DFT-PBE gives bcc gold a unit cell volume (2 atoms) of 35.89 Å³.
rev-vdW-DF2 predicts that GeH3Cl (Cmc21) has a unit cell volume of 322.6 Å³ and a number of atoms in the cell of 20.
MACE-MPA-0 (machine-learned potential) predicts that MnCo3 (P4/mmm) has a unit cell volume (Z = 2) of 92.41 Å³ and a volume per atom of 11.55 Å³.
DFT (r2SCAN) predicts that Mg2Cd3S4Se (Imm2) has a unit cell volume of 498.5 Å³, a number of formula units Z of 2 and a volume per atom of 24.93 Å³.
hybrid DFT (HSE06) predicts that Na2Pb2S3 (C2/m) has a unit cell volume of 404.9 Å³ and a number of atoms in the cell of 14.
DFT-PBEsol gives scandium orthotantalate (C2/c) a unit cell volume (24 atoms) of 260.7 Å³ and a volume per atom of 10.86 Å³.
DFT (r2SCAN) gives CaYAu4Zn2 (P4/mmm) a unit cell volume (8 atoms) of 156.2 Å³ and a volume per atom of 19.52 Å³.
MS1 predicts that Hf4GaSe8 (F-43m) has a unit cell volume of 1254 Å³ and a number of formula units Z of 4.
hybrid DFT (HSE06) gives PdIn (C2/m) a unit cell volume (20 atoms) of 374.4 Å³ and a volume per atom of 18.72 Å³.
DFT (r2SCAN) gives BaSrMgNbO6 (F-43m) a unit cell volume of 532.8 Å³ and a number of atoms in the cell of 40.
PET-OMAD-S (machine-learned potential) predicts that L12 yttrium trialuminide has a unit cell volume (Z = 1) of 75.40 Å³.
DFT (r2SCAN) gives CaNi (Pm-3m) a unit cell volume of 39.66 Å³, a number of atoms in the cell of 2 and a volume per atom of 19.83 Å³.
DFT-PBEsol gives vacancy-ordered double perovskite Cs2TeBr6 (Fm-3m) a unit cell volume (Z = 4) of 1285 Å³ and a volume per atom of 35.70 Å³.
r2SCAN+rVV10 predicts that Be4GaAsTe4 (R3m) has a unit cell volume (hexagonal axes) of 673.2 Å³, a number of atoms in the cell of 30 and a volume per atom of 22.44 Å³.
DFT (r2SCAN) predicts that Sr2Pt4Ga3Al (P-4m2) has a unit cell volume (10 atoms) of 195.4 Å³.
HSE03+SOC gives HfV2Al4 (I4/mmm) a unit cell volume of 217.1 Å³ and a number of formula units Z of 2.
DFT (r2SCAN) predicts that RbNaS (P4/nmm) has a unit cell volume of 166.2 Å³ and a number of formula units Z of 2.
DFT (r2SCAN) predicts that Gd(OH)Se (P2_1/m) has a unit cell volume of 139.0 Å³ and a number of atoms in the cell of 8.
DFT (LDA) predicts that URh2Ge2 (I4/mmm) has a unit cell volume (10 atoms) of 164.5 Å³.
DFT-PBEsol gives WC-type zirconium monotelluride a unit cell volume (Z = 1) of 46.66 Å³.
hybrid DFT (HSE06) predicts that Ta3NbW2Pt2 (Pmm2) has a unit cell volume of 133.8 Å³ and a number of formula units Z of 1.
DFT (r2SCAN) predicts that HoScRh8B8 (P-4m2) has a unit cell volume (Z = 1) of 205.0 Å³ and a volume per atom of 11.39 Å³.
r2SCAN+rVV10 predicts that USnSe3 (P2_1/m) has a unit cell volume (Z = 2) of 267.7 Å³.
DFT (r2SCAN) predicts that AuSbS (Pnma) has a unit cell volume (12 atoms) of 316.2 Å³.
MACE-MPA-0 (machine-learned potential) predicts that PtCu2 (P-3m1) has a unit cell volume (3 atoms) of 40.53 Å³ and a volume per atom of 13.51 Å³.
DFT (r2SCAN) gives LaGaAlH (P3m1) a unit cell volume of 72.84 Å³, a number of atoms in the cell of 4 and a volume per atom of 18.21 Å³.
DFT (r2SCAN) predicts that pyrite-type palladium diarsenide has a unit cell volume of 218.9 Å³ and a number of atoms in the cell of 12.
DFT (r2SCAN) gives Bi3O3(BO3) (R-3) a unit cell volume (hexagonal axes) of 894.0 Å³ and a number of atoms in the cell of 60.
DFT-PBEsol gives cubic strontium zirconium oxide (Pm-3m) a unit cell volume of 70.45 Å³ and a number of formula units Z of 1.
mBEEF predicts that GeSi7 (R3m) has a unit cell volume (hexagonal axes) of 484.4 Å³ and a number of atoms in the cell of 24.
r2SCAN+U predicts that monoclinic LiMnO2 (C2/m) has a unit cell volume of 73.84 Å³ and a number of atoms in the cell of 8.
DFT (LDA) gives HfSiO4 (I-4m2) a unit cell volume (12 atoms) of 132.1 Å³.